[r²SCAN+rVV10] AlGeTe3 in P-31m, (10-11) surface plane, terminated by Te over Al, from the bulk band edges: surface ionisation energy = 5.58 eV
[r2SCAN meta-GGA] BiVO4 in C2: modulus of elasticity in shear = 20.6 GPa, elastic modulus (E) = 47.6 GPa, lateral contraction ratio ν = 0.15, crystallographic density D_x = 5.80 g cm⁻³, hydrostatic bulk modulus = 21.5 GPa, universal anisotropy index A^U = 3.2 [lab value: BiVO4 (C2/c): bulk modulus 150 GPa; BiVO4 (pucherite, Pbcn): density 6.57 g/cm³ (calculated from X-ray cell)]
[r²SCAN+rVV10 with HSE06 band edges] orthorhombic P2O5(100)/trigonal SiO2(01-11): valence-band edge of P2O5 above that of SiO2 = -0.885 eV, conduction-band edge of P2O5 above that of SiO2 = -1.14 eV
[r²SCAN+rVV10 with HSE06 band edges] rutile CoF2(101)/α-Mg3Sb2(01-11), lattice match 4: valence-band edge of CoF2 above that of Mg3Sb2 = -3.13 eV, conduction-band edge of CoF2 above that of Mg3Sb2 = 1.32 eV
[r²SCAN+U] BaScCr2O8 in P-3m1: d(log moment)/d(log volume) = 0.29, hydrostatic bulk modulus = 67.8 GPa
[r2SCAN meta-GGA] Sc2Hf3N4 in C2/m: cell volume per atom = 12.8 Å³ per atom
[r²SCAN+rVV10] tetragonal SnO(001) with a hexagonal SrAgP(10-10) overlayer: interfacial work of separation = 0.47 J/m², closest atomic contact across the interface = 2.61 Å, interface dipole = -0.39 eV
[HSE06 with spin–orbit coupling] Bi3ScO6 in R-3, electrons: S (300 K, doping 1e+18 cm⁻³) = -586 uV/K, S (300 K, doping 1e+19 cm⁻³) = -388 uV/K, S (300 K, doping 1e+20 cm⁻³) = -197 uV/K, S (300 K, doping 1e+21 cm⁻³) = -64 uV/K
[r2SCAN meta-GGA] Pd2Pt5Zn2 in C2/m: per-atom electron population of the occupied Pd(4d) states = 9.3, DOS-weighted average of E − E_F over occupied Pd 4d states = -2.82 eV, per-atom electron population of the occupied Pt(5d) states = 9.1, DOS-weighted average of E − E_F over occupied Pt 5d states = -3.11 eV, per-atom electron population of the occupied Zn(3d) states = 10, DOS-weighted average of E − E_F over occupied Zn 3d states = -7.15 eV
[r2SCAN meta-GGA] CaRuSb in P4/nmm: ε′(633 nm) = 5.2, imaginary part of the dielectric function at 633 nm = 12
[r2SCAN meta-GGA] CaAgGa2 in Cmcm: density of states at the Fermi energy = 0.28 per eV per atom
[r²SCAN+rVV10] Fm-3m TiC(100) on P213 CoSi(100), fit 3: interfacial work of separation = 2.54 J/m², closest atomic contact across the interface = 1.92 Å, V_CPD = 0.0745 eV
[r2SCAN meta-GGA] Sc3Hf2NbN6 in C2/m: ħω_p = 5.07 eV, square root of the mean-square Fermi velocity = 5.84 ×10⁵ m/s, product of resistivity and mean free path = 11.9 ×10⁻¹⁶ Ω m², smallest principal plasma frequency = 4.41 eV, highest plasma frequency ω_p in any direction = 5.49 eV, product of bulk resistivity and mean free path (ρ_0λ) along the optimal axis = 10.6 ×10⁻¹⁶ Ω m²
[HSE06 hybrid DFT] CuIr2O6 in P42/mnm: maximum absolute local magnetic moment on Cu (atomic-sphere integration) = 0.83 Bohr magnetons, maximum absolute local magnetic moment on Ir (atomic-sphere integration) = 0.72 Bohr magnetons, maximum absolute local magnetic moment on O (atomic-sphere integration) = 0.26 Bohr magnetons
[r²SCAN+rVV10 with HSE06 band edges] tetragonal CaO2(001)/rhombohedral BaSnF6(10-10): valence-band edge of CaO2 above that of BaSnF6 = 4.33 eV, conduction-band edge of CaO2 above that of BaSnF6 = 1.69 eV
[r²SCAN+rVV10 with HSE06 band edges] RbSbS2 in P-1, antisite Sb on the S sublattice (Sb_S), Wyckoff position 2i (0.29, 0.38, 0.62): (1+/3+) level relative to the valence band maximum = 0.89 eV, (1+/3+) level's depth below the conduction band minimum = 1.80 eV, (0/1+) level relative to the valence band maximum = 1.04 eV, (0/1+) level's depth below the conduction band minimum = 1.65 eV, (1-/0) level relative to the valence band maximum = 1.36 eV, (1-/0) level's depth below the conduction band minimum = 1.33 eV
[r2SCAN meta-GGA] AgCrZrS4 in Imma: incompressibility = 80 GPa
[r2SCAN meta-GGA] AuHg in P63/mmc: E_form = -0.03 eV atom⁻¹
[SG4] TiNi2Al5 in I4/mmm: incompressibility = 132 GPa
[r2SCAN meta-GGA] Ti2Ni2InBi in I-42d: incompressibility = 124 GPa
[r²SCAN shifted to the HSE06 gap] CeCdAsN in P4/nmm: computed absorption edge offset above E_g = 0.06 eV, lowest photon energy with direct absorption coefficient α_dir ≥ 10 μm⁻¹ = 1.20 eV, 589 nm absorption coefficient due to k-conserving transitions = 39 per μm, ideal solar cell efficiency for a 0.5 μm thick absorber with direct absorption only = 25.5 %
[DFT (PBEsol)] Na2PbSe2O8 in R-3m: computed minimum direct band gap = 3.759 eV
[r2SCAN meta-GGA] Mg2FeRh4Ge in P4/mmm: d(log moment)/d(log volume) = 0.32, hydrostatic bulk modulus = 179 GPa
[r²SCAN+U+rVV10] K3Tl3CrBr8 in C2/m: NN Cr–Br separation = 2.60 Å, NN K–Br separation = 3.20 Å, NN Tl–Br separation = 3.27 Å